Formula  Symmetry  Method  Result
barium titanate  Amm2, #38  GGA-PBEsol  volume of the conventional unit cell 128.5 Å³; number of formula units Z 2
PtCd$_2$  Fm$\bar{3}$m, #225  LDA+SOC  volume of the conventional unit cell 244.4 Å³; number of atoms in the cell 12; volume per atom 20.37 Å³
Lu$_3$In$_3$SiF$_{22}$  R$\bar{3}$, #148  r²SCAN  volume of the conventional unit cell (hexagonal axes) 2768 Å³; number of atoms in the cell 174
Hf$_2$CH  R$\bar{3}$m, #166  GGA-PBEsol  volume of the conventional unit cell (hexagonal axes) 144.1 Å³; number of formula units Z 3; volume per atom 12.01 Å³